Simulation summary

| Compound | Space group | System | Functional | Result |
|---|---|---|---|---|
| CaZrGe2O7 | C2 | holes in the valence band | r2SCAN with spin–orbit coupling | Seebeck coefficient α for a doping density of 1e+18/cm³ at 600 K 784 μV K⁻¹; Seebeck coefficient α for a doping density of 1e+19/cm³ at 600 K 586 μV K⁻¹; Seebeck coefficient α for a doping density of 1e+20/cm³ at 600 K 388 μV K⁻¹; Seebeck coefficient α for a doping density of 1e+21/cm³ at 600 K 196 μV K⁻¹ |
| In7P6Sb | R3m | strained +3% in shear between [1-100] and [11-20] | DFT-HSE06 | strain energy per atom 2.847 meV/atom; shear stress 1.133 GPa |
| ordered Ba0.5Ca0.5Au | P63/mmc | - | DFT-r2SCAN | ε_2^inter(3 eV) 6.0; ε_2^inter(5 eV) 3.8 |
| Y2AuZn3Al4 | P-4m2 | - | DFT-r2SCAN | spectral position of the reflectivity minimum 660 nm; reflectance R(λ_dip) 52 % |